With DFT (r2SCAN), we obtain for CrGa$_{2}$O$_{8}$Te in Cmmm (ε$_{biax}$ = +2.4% in the (001) plane) a longest Ga bond length in the first coordination shell of 2.078 Å and an ε$_{⊥}$ (normal to the (001) plane) of -1.304 %.